DFT results

Q: What does r2SCAN give for LaThPb6 (P4/mmm)?
A: The spin polarisation of the current, negative for the minority spin is 0.00 %, the lowest plasma frequency of any direction is 5.59 eV, the highest plasma frequency of any direction is 5.82 eV, the resistivity times mean free path is 12.3 10⁻¹⁶ Ω m², the resistivity times mean free path, along the best axis is 11.8 10⁻¹⁶ Ω m² and the resistivity times mean free path, along the worst axis is 13.2 10⁻¹⁶ Ω m².

Q: What does r2SCAN give for the 99Ru nuclear gamma resonance (NGR) spectrum of IrRu3Sc2 (P63/mmc)?
A: The isomer shift against Ru metal (Ru) is 0.19 mm/s, the quadrupole coupling (Ru) is 0.16 mm/s, the field gradient Vzz (Ru) is 2.00 ×10²¹ V/m² and the field gradient's asymmetry (Ru) is 0.13.

Task: estimate the r2SCAN result for Pb3STeSe (C2/m) (-2.4% equibiaxial strain in (100)).
Answer: hole mass (harmonic mean over directions) 0.135 m_e, energy relative to the unstrained cell 7.439 meV/atom and mean in-plane stress, positive in tension -1.682 GPa

Q: What does r2SCAN give for the (100) surface of Mn3Si (Fm-3m)?
A: The surface energy is 1.7 J/m2.

Task: estimate the r²SCAN+rVV10 result for a (100)-oriented Al2BaTe4 surface (P4/nbm) (2 Te termination above BaAl2).
Answer: outer atoms move out from slab middle (Te) 0.05 Å

Task: estimate the r2SCAN result for Ti8In2Sb (C2/m) (remark: metallic, and in good metals electrons carry most of the heat).
Answer: bulk over shear modulus 2.05, longitudinal sound speed 5.42 km/s, transverse sound speed 2.95 km/s, mean sound speed 3.29 km/s, Debye temperature 371 K and minimum lattice thermal conductivity 0.91 W/(m K)

Task: estimate the r²SCAN+U and HSE06 result for NbZrCrO6 (P42nm).
Answer: largest shear thickness coupling k2 0.6 %, largest clamped film e31f 0.41 C/m² and largest harvesting figure 0.54 GPa

Task: estimate the PBEsol result for PtRh2DyB (P4/mmm).
Answer: density of states within about 0.2 eV of the Fermi level 1.620 states/eV per atom, spin polarisation near the Fermi level -90.66 % and largest spin moment on one atom 4.831 μB

Task: estimate the r2SCAN result for Ga2In3Sr3 (Cmcm).
Answer: formation energy -0.6 eV/atom

Task: estimate the r2SCAN result for TiCu4Te4 (I-42m).
Answer: bulk modulus 57 GPa

Q: What does HSE06 give for a nitrogen interstitial complexed with a nitrogen interstitial in wurtzite aluminium nitride (P63mc) (remark: the host may rearrange around N_i–N_i(-4); N_i–N_i(-4) may not be converged; shallow levels aren't counted)?
A: The lowest stable charge is -4 e.

Q: What does r2SCAN give for SnHfAl2Mg2Na6O12 (C2)?
A: The magnetic moment is 0.0 μB/atom.

Task: estimate the r²SCAN+rVV10 result for SrB2Se6 (Cmce).
Answer: mean Bader basin volume (Sr) 20.9 Å³, mean Bader basin volume (B) 6.4 Å³ and mean Bader basin volume (Se) 31.0 Å³

Q: What does r2SCAN give for YNi4O8 (R-3m)?
A: The formation energy is -1.5 eV/atom.

Q: What does r2SCAN give for Hf2ScGe2 (P4/mbm)?
A: The electrons per atom (filled shells, Ge 4p) is 3.1 and the band centre from the Fermi level (filled shells, Ge 4p) is -3.13 eV.

Q: What does SOGGA give for a gadolinium atom occupying a radium lattice site in NbVRa2O6 (I4/mmm) (1 in every 6 substituted) (remark: not the ground state; doubtful)?
A: The density of states within about 0.4 eV of the Fermi level is 0.514 states/eV per atom, the spin polarisation near the Fermi level is -28.99 %, the net spin moment of the cell is 8.519 μB and the largest spin moment on one atom is 6.653 μB.

Q: What does r²SCAN+rVV10 give for KNbSe2 (Cm)?
A: The shear modulus is 33 GPa and the Young's modulus is 84 GPa.

Task: estimate the PBEsol result for ZrPt6Si4 (P-6m2) (on the lattice of ZrNi6Si4).
Answer: lowest optical phonon at the zone centre (negative if imaginary) 60.39 cm⁻¹

Task: estimate the r²SCAN+rVV10 result for Pb2Sn3S8 (C2/m).
Answer: electron mass (at 6° from the normal to the ab plane) 0.42 m_e, electron mass (along b) 0.67 m_e and electron mass (at 6° from a) 1.7 m_e

Q: What does r2SCAN give for rock-salt YSe (Fm-3m)?
A: The elastic constant (C11) is 206 GPa, the elastic constant (C12) is 23.8 GPa and the elastic constant (C44) is 16.2 GPa.

Task: estimate the r2SCAN result for MgZn4Ga4 (I4/mmm).
Answer: interband ε2 (3 eV) 8.4 and interband ε2 (5 eV) 1.4

Task: estimate the r²SCAN+rVV10 with HSE06 band edges result for orthorhombic perovskite NaMgF3(101) covered by face-centered cubic Pb(100) (remark: this method failed a lab check: a barrier's change between two metals on one substrate).
Answer: electron barrier 3.33 eV and hole barrier 6.28 eV

Task: estimate the r2SCAN result for lanthanum orthoantimonate (P21/c).
Answer: electrons per atom (filled shells, Sb 5p) 1.1, band centre from the valence band top (filled shells, Sb 5p) -4.15 eV, electrons per atom (filled shells, O 2p) 4.9 and band centre from the valence band top (filled shells, O 2p) -1.83 eV

Q: What does r2SCAN give for the (101) surface of EuCo2As2 (I4/mmm) (ending in As over Co)?
A: The moment within spheres of topmost atoms (Co) is 1.24 μB and the moment within spheres of topmost atoms (Eu) is 6.77 μB.

Task: estimate the r2SCAN result for CoMnRbAs2 (I-4m2) (remark: the magnetic order is undecided).
Answer: largest atomic moment 3.32 μB, magnetisation 0.12 T and size of the spin polarisation at Fermi level 18 %

Q: What does r²SCAN+rVV10 give for Si2H7NS (Cc) (-0.75% equibiaxial strain in (001)) (remark: doubtful: the cells may differ in a second way, such as a distortion that only some of them made, so their differences needn't come from the stated change)?
A: The electron effective mass is 0.82 m_e.

Q: What does r2SCAN give for Sc6As3P2S (C2/m)?
A: The mean Bader basin volume (Sc) is 10.8 Å³, the mean Bader basin volume (As) is 29.1 Å³, the mean Bader basin volume (P) is 27.8 Å³ and the mean Bader basin volume (S) is 26.0 Å³.

Task: estimate the PBEsol result for CoPtO2 delafossite (+1.2% equibiaxial strain in (0001)).
Answer: lowest optical phonon at the zone centre (negative if imaginary) 161.4 cm⁻¹

Q: What does r²SCAN+U+rVV10 give for VTiTlCl6 (C2/c)?
A: The energy above hull is 28 meV/atom, the density is 3.48 g/cm³ and the formation energy with spin-orbit coupling is -1.611 eV/atom.

Task: estimate the r2SCAN result for a film of InBi on Ge(110).
Answer: interface energy 0.56 J/m²

Q: What does r2SCAN give for a (110)-oriented Cr3Ta3C surface (Fd-3m) (a half-occupied layer of Cr termination above 2 Ta and, on the other side, a half-occupied layer of Cr termination above Ta2Cr3C)?
A: The mean surface energy is 3.41 J/m² and the mean tensile surface stress averaged over directions is 2.8 N/m.

Experimentally, unstrained ZnSiP2 (chalcopyrite, I-42d) has a smallest direct gap of 2.96 eV (298 K, at Gamma).
Q: What does B1WC give for zinc silicon diphosphide (Aem2) (in the ZnGeP2 lattice)?
A: The calculated smallest direct gap is 1.129 eV.